Computed values

| compound | symmetry | system | theory | volume [Å³/atom] |
|---|---|---|---|---|
| 2H-SrNiO3 | - | +1.5% [1-100] uniaxial strain | PBEsol | 11.8 |
| Na5Sn2 | R-3m, #166 | - | r²SCAN | 26.9 |